Calculated properties

At the DFT-r2SCAN level, FeTi2(PO4)3 in R-3c shows an on-site magnetic moment m_Fe of 3.46 Bohr magnetons and an on-site magnetic moment m_Ti of -0.33 Bohr magnetons. According to LAK, Be11Al2Si11P24 in P1 has a magnetization M of 0.0 μ_B/atom.